Computed values

| crystal | space group | functional | result |
|---|---|---|---|
| YZr5N6 | C2/m | r2SCAN meta-GGA | unit cell volume 297.6 Å³; number of atoms in the cell 24 |
| Zn₂P₂Se₆ | R3̄ | HSE06+D3 | unit cell volume (hexagonal axes, Z = 3) 647.4 Å³ |
| Pb₃NiNb₃SbO₁₃ | Cc | r2SCAN meta-GGA | unit cell volume (Z = 4) 1185 Å³ |
| Mg₃S₂Se | P4̄m2 | r2SCAN meta-GGA | unit cell volume (Z = 2) 284.7 Å³ |
| Hf2Cu2GeSiBiSb | I212121 | r2SCAN meta-GGA | unit cell volume 603.0 Å³; number of atoms in the cell 32; volume per atom 18.84 Å³ |
| CuCrAsI | R3m | GGA-PBE | unit cell volume (hexagonal axes) 274.5 Å³; number of formula units Z 3; volume per atom 22.87 Å³ |
| NiGa3 | Pnma | r2SCAN meta-GGA | unit cell volume (Z = 4) 234.6 Å³ |
| CdSnF4 | Pc | r²SCAN+rVV10 | unit cell volume 343.4 Å³; number of formula units Z 4 |
| Ge₂N₂O | Cc | GGA-PBEsol | unit cell volume (20 atoms) 269.2 Å³; volume per atom 13.46 Å³ |
| SrCaZrTiO₆ | P4/n | rigid-ion Morse (force field) | unit cell volume (20 atoms) 253.6 Å³; volume per atom 12.68 Å³ |
| AlAs | - | DFT-LDA | unit cell volume (8 atoms) 178.4 Å³ |
| Pd₆HgAl | P4/mmm | r2SCAN meta-GGA | unit cell volume (Z = 2) 245.8 Å³ |